[EAM (force field)] NiW in R-3m: volume of the unit cell (hexagonal axes) = 86.32 Å³, number of atoms in the cell = 6, volume per atom = 14.39 Å³
[DFT (LDA)] ordered Cd0.5Hg0.25Zn0.25Se in Pm: unit cell volume (8 atoms) = 209.1 Å³
[DFT (PBEsol)] Zr2SrPbO6 in R3m: unit cell volume (hexagonal axes, 30 atoms) = 431.0 Å³
[DFT (LDA)] SnGe2STe2 in P-3m1: unit-cell volume = 149.8 Å³, number of atoms in the cell = 6, volume per atom = 24.96 Å³
[DFT (r2SCAN)] ZrCaGeO5 in C2/c: volume of the conventional unit cell = 428.8 Å³, number of atoms in the cell = 32
[DFT (PBEsol)] SnInAg in Ima2: conventional cell volume = 267.1 Å³, number of atoms in the cell = 12
[DFT (PBEsol)] TaSi2C3 in Cm: unit cell volume (24 atoms) = 291.1 Å³
[DFT (r2SCAN)] KNa3S4 in P-3m1: conventional cell volume = 194.3 Å³, number of atoms in the cell = 8